| Crystal | Symmetry | Functional | Total spin moment [μB/formula unit] |
|---|---|---|---|
| chalcopyrite-type LiPN₂ | - | r²SCAN | 0.00 |
| AcCdCr2O8 | I-4m2 | r2SCAN+U | 0.00 |